Computed values

cesium tetrabromopalladate (I4/mmm, No. 139) by PBEsol -> conventional cell volume (14 atoms) 574.1 Å³
NpPS4 (I41/acd) by r²SCAN -> unit-cell volume 2325 Å³, number of atoms in the cell 96, volume per atom 24.22 Å³
α-Ga2O3 (R-3c) by PET-OMat-S (machine-learned potential) -> volume of the conventional unit cell (hexagonal axes) 303.0 Å³, number of formula units Z 6, volume per atom 10.10 Å³
Y$_{2}$UOs$_{2}$ (P4/mbm, No. 127) by r²SCAN -> volume of the conventional unit cell (10 atoms) 222.2 Å³
La2Sn2O7 (P-1) by r²SCAN -> unit cell volume (44 atoms) 649.9 Å³
Ca$_{2}$La$_{4}$Sn$_{2}$PN (I4/mmm, No. 139) by SevenNet-l3i5 (machine-learned potential) -> cell volume V 585.7 Å³, number of atoms in the cell 20
TaZn$_{2}$ (I4/mmm, No. 139) by PET-OMAD-S (machine-learned potential) -> cell volume 89.10 Å³, number of formula units Z 2
Fe$_{2}$RhAu (I4/mmm, No. 139) by PBEsol -> unit-cell volume (8 atoms) 107.8 Å³, volume per atom 13.48 Å³
CsRb3Pt2Bi4 (Amm2) by PBEsol -> unit cell volume 740.3 Å³, number of atoms in the cell 20, volume per atom 37.02 Å³
Zr$_{19}$N$_{20}$ (P2$_{1}$/m, No. 11) by r²SCAN -> volume of the conventional unit cell (Z = 2) 961.7 Å³
HfNi$_{4}$Cu (F$\bar{4}$3m, No. 216) by MACE-MPA-0 (machine-learned potential) -> unit cell volume 305.3 Å³, number of atoms in the cell 24
yttrium orthoscandate (R32, No. 155) by r²SCAN -> volume of the conventional unit cell (hexagonal axes, Z = 6) 392.1 Å³
Li$_{3}$In$_{2}$ (R$\bar{3}$m, No. 166) by r²SCAN -> unit cell volume (hexagonal axes) 284.4 Å³, number of formula units Z 3
Ag4Cd3Sn (Pmma) by r²SCAN -> cell volume V (16 atoms) 311.2 Å³, volume per atom 19.45 Å³
VMoNi12InGa (I4mm) by r²SCAN -> cell volume V 369.3 Å³, number of formula units Z 2
MgZrNi$_{2}$ (P4/mmm, No. 123) by LDA -> unit cell volume (4 atoms) 59.15 Å³, volume per atom 14.79 Å³